Simulation summary

Tl₂Ba₂Ca₃Cu₄O₁₂ (Tl-2234) by r2SCAN+U => magnetization M 0.00 Bohr magnetons per atom
AlTaS₄ [P2/m, monoclinic] by r2SCAN+rVV10 => bulk modulus K 40 GPa
CaRhCuSi2 [I-4m2] by r²SCAN => Ca 3d projected DOS at the Fermi level (states/eV per Ca atom) 0.37, Rh 4d projected DOS at the Fermi level (states/eV per Rh atom) 0.73, Cu 3d projected DOS at the Fermi level (states/eV per Cu atom) 0.17, Si 3p projected DOS at the Fermi level (states/eV per Si atom) 0.43
CaNiAl₉ [P6₃/mmc, hexagonal], (101̄0) facet, top layer 2 Ca, then Al by r²SCAN => work function 3.01 eV